Simulation summary

When iron(II) tantalate (FeTa2O6) (No. 146) is calculated with PBE, the volume of the unit cell (hexagonal axes) is 337.8 Å³ and the number of atoms in the cell is 27.

We ran PET-OMat-S (machine-learned potential) on Hf2 In3 La1 (No. 123) and found that its volume of the unit cell is 148.9 Å³ and its number of atoms in the cell is 6.

When Hg1 O4 U1 (No. 65) is calculated with r2SCAN+rVV10, the volume of the unit cell (12 atoms) is 181.3 Å³ and the volume per atom is 15.11 Å³.

We ran r2SCAN on As2 La1 Ru2 (No. 139) and found that its volume of the unit cell (Z = 2) is 190.8 Å³ and its volume per atom is 19.08 Å³.